Calculated properties

Q: What does r2SCAN meta-GGA give for LaMgIn (Imma)?
A: The theoretical VBM–CBM gap is 0.00 eV.

Task: estimate the HSE06 hybrid DFT result for AgC2S2O6F6 (P-1).
Answer: theoretical VBM–CBM gap 2.18 eV